Task: estimate the r2SCAN + SOC result for electrons in CsNaTe [P4/nmm].
Answer: maximum power factor per unit relaxation time (PF/τ) at 300 K 4.0 ×10¹⁰ W/(m K² s), maximum power factor per unit relaxation time (PF/τ) at 600 K 13 ×10¹⁰ W/(m K² s) and maximum power factor per unit relaxation time (PF/τ) at 900 K 24 ×10¹⁰ W/(m K² s)

Q: What does HSE06 + SOC give for holes in the valence band of silver(I) cyanate [P2<sub>1</sub>/m]?
A: The maximum power factor per unit relaxation time (PF/τ) at 300 K is 14 ×10¹⁰ W/(m K² s), the maximum power factor per unit relaxation time (PF/τ) at 600 K is 32 ×10¹⁰ W/(m K² s) and the maximum power factor per unit relaxation time (PF/τ) at 900 K is 46 ×10¹⁰ W/(m K² s).

Q: What does r2SCAN + SOC give for holes in the valence band of Ag<sub>2</sub>SiTe<sub>4</sub>Zn [I-42m] (remark: The undoped crystal's own electrons and holes change the coefficient by 10 μV/K or more up to 10¹⁸ per cm³ at 600 K and up to 10¹⁹ at 900 K, and the second set's often at heavier doping and lower temperature too. Those values, of which some even have their sign reversed, hang on the gap, and on giving electrons and holes the same relaxation time. r2SCAN usually makes a gap too narrow. HSE06 gives these bands a gap of 0.75 eV)?
A: The max. power factor/τ (Seebeck magnitude ≥ 100 μV/K, T = 300 K) is 5.2 ×10¹⁰ W/(m K² s) and the max. power factor/τ (Seebeck magnitude ≥ 100 μV/K, T = 600 K) is 29 ×10¹⁰ W/(m K² s).

Task: estimate the r2SCAN + SOC result for holes in Ti3O5(SeO3) [P1].
Answer: maximum power factor per unit relaxation time (PF/τ) at 300 K 12 ×10¹⁰ W/(m K² s), maximum power factor per unit relaxation time (PF/τ) at 600 K 16 ×10¹⁰ W/(m K² s) and maximum power factor per unit relaxation time (PF/τ) at 900 K 17 ×10¹⁰ W/(m K² s)